{"compound": "monoclinic Zn2AsPO7", "space_group": "Cm, No. 8", "method": "r2SCAN", "number of electrons in occupied 3d states per Zn atom": 9.9, "VBM-referenced center of mass of the occupied Zn 3d partial DOS [eV]": -4.19, "number of electrons in occupied 4s states per As atom": 0.5, "VBM-referenced center of mass of the occupied As 4s partial DOS [eV]": -9.71, "number of electrons in occupied 4p states per As atom": 1.2, "VBM-referenced center of mass of the occupied As 4p partial DOS [eV]": -5.83}
{"compound": "YAl7N8", "space_group": "Cm", "system": "interstitial H, in the growth that favours it most", "method": "r2SCAN with HSE06 band edges", "midgap formation energy [eV]": 1.18}
{"compound": "tetragonal ReFe", "space_group": "P4/nmm, No. 129", "method": "r2SCAN with spin-orbit coupling, self-consistent", "self-consistent r2SCAN magnetocrystalline anisotropy constant K [MJ/m³]": 6.57, "MCA energy per magnetic atom calculated self-consistently with r²SCAN [meV]": 1.093}
{"compound": "Al4SnSe7", "space_group": "Pc", "system": "interstitial Se, in the growth that favours it most", "method": "r2SCAN+rVV10 with HSE06 band edges", "ΔEf(q = +2) with the Fermi energy at the VBM [eV]": 0.26, "ΔEf(q = +1) with the Fermi energy at the VBM [eV]": 1.05, "ΔEf(q = 0) with the Fermi energy at the VBM [eV]": 1.58, "ΔEf(q = -1) with the Fermi energy at the VBM [eV]": 3.09, "ΔEf(q = -2) with the Fermi energy at the VBM [eV]": 5.29}